Computed values

| Compound | Symmetry | Method | Result |
|---|---|---|---|
| monoclinic InCdAcO₄ | P2₁/c, No. 14 | r2SCAN | unit cell volume 411.9 Å³; number of formula units Z 4; volume per atom 14.71 Å³ |
| tetragonal ordered Hf₀.₅Ti₀.₅O₂ | P-4m2, No. 115 | PBEsol | unit cell volume 61.45 Å³; number of atoms in the cell 6 |
| rhombohedral diindium trisulfide | R-3c, No. 167 | LDA | unit cell volume (hexagonal axes, Z = 6) 644.3 Å³ |
| orthorhombic Mo₃Nb₂Ti | Cmm2, No. 35 | r2SCAN | unit cell volume 198.2 Å³; number of formula units Z 2 |
| bcc Ar | Im-3m | rVV10 | unit cell volume (2 atoms) 68.56 Å³ |
| tetragonal NbNO | I4₁md, No. 109 | PET-OMAD-S (machine-learned potential) | unit cell volume (Z = 4) 156.1 Å³; volume per atom 13.01 Å³ |
| hexagonal TaSeS | P6₃mc, No. 186 | r²SCAN+rVV10 | unit cell volume 125.0 Å³; number of formula units Z 2 |
| trigonal GaBAs₂ | P3m1, No. 156 | PBEsol | unit cell volume 71.42 Å³; number of atoms in the cell 4 |
| orthorhombic RuMoSiGe | Pmm2, No. 25 | PBE | unit cell volume (Z = 3) 168.7 Å³ |
| tetragonal MoN₂Cl₄ | I4/m, No. 87 | r²SCAN+U+rVV10 | unit cell volume (14 atoms) 313.6 Å³; volume per atom 22.40 Å³ |
| tetragonal InY₃Te₆ | I4₁/amd, No. 141 | r2SCAN | unit cell volume (Z = 8) 2963 Å³; volume per atom 37.04 Å³ |
| Pd4ZnSi | Pmc21 | r2SCAN | unit cell volume 170.8 Å³; number of formula units Z 2 |
| Mg2Si | Fm-3m | HSE06 | unit cell volume 253.5 Å³; number of atoms in the cell 12; volume per atom 21.13 Å³ |
| cubic Ag₄PdY | F-43m, No. 216 | HSE06 | unit cell volume 460.5 Å³; number of atoms in the cell 24 |
| trigonal Sn₂Ti₂K₂O₇ | P-3m1, No. 164 | r2SCAN | unit cell volume (Z = 1) 236.7 Å³ |
| rhombohedral Mo₁₂Hf₃PbK₁₀O₄₈ | R-3, No. 148 | r2SCAN | unit cell volume (hexagonal axes) 3745 Å³; number of formula units Z 3 |
| rhombohedral NiPd₂Co | R3m, No. 160 | PET-OMat-S (machine-learned potential) | unit cell volume (hexagonal axes, Z = 3) 159.2 Å³ |
| trigonal ordered CdCu₂S₂.₅Se₀.₅ | P3m1, No. 156 | r2SCAN | unit cell volume (12 atoms) 241.2 Å³ |
| Cd4MgSe5 | I-4 | HSE06 | unit cell volume 568.8 Å³; number of formula units Z 2 |
| tetragonal CaCs₂H₂F₂ | I4/mmm, No. 139 | r²SCAN+rVV10 | unit cell volume 296.4 Å³; number of atoms in the cell 14; volume per atom 21.17 Å³ |
| Sr2PbSb2 | Cmc21 | r2SCAN | unit cell volume 715.8 Å³; number of formula units Z 4 |
| triclinic C₂₀H₁₇NO₈S₂ | P1, No. 1 | r²SCAN+rVV10 | unit cell volume (48 atoms) 496.3 Å³ |
| cubic PbAgLa₂ | Fm-3m, No. 225 | PBEsol | unit cell volume 461.0 Å³; number of formula units Z 4; volume per atom 28.81 Å³ |
| AlB2-type tantalum diboride | P6/mmm, No. 191 | r2SCAN | unit cell volume (3 atoms) 27.33 Å³ |